Calculated properties

At the DFT-HSE06 level, Cl3 Lu1 N1 Y1 (space group P2$_{1}$/m) shows a magnetization M of 0.00 Bohr magnetons per atom.
At the DFT-PBE level, Au2 Hg1 I4 (space group I4$_{1}$/a) shows a magnetization M of 0.00 Bohr magnetons per atom.